formula; symmetry; system; functional; result
orthorhombic YZrGa4; Immm, No. 71; -; DFT-r2SCAN; "principal component of the electric field gradient at the yttrium site -0.79 ×10²¹ V/m²; EFG asymmetry parameter η at the Y site 0.82; principal component of the electric field gradient at the zirconium site 0.28 ×10²¹ V/m²; EFG asymmetry parameter η at the Zr site 0.44; magnitude of the Zr quadrupole coupling constant 1.20 MHz; highest ν_NQR(Zr) 0.347 MHz"
monoclinic Co4InO8; Cm, No. 8; -; r2SCAN+U; "n-type DOS effective mass 1.1 m_e; effective density of states for electrons at room temperature 3.1e+19 cm^-3; ΔE to next CB (same spin) 0.69 eV; separation between E_c↑ and E_c↓ 0.60 eV; m_h* 5.4 m_e; density of states effective mass of holes 9.5 m_e"
monoclinic VHf2SeS5; Cm, No. 8; under 3 GPa; rVV10; net magnetization 0.12 μB/atom
cubic Au7Al; Fm-3m, No. 225; -; DFT-r2SCAN; density of states at the Fermi level 0.28 per eV per atom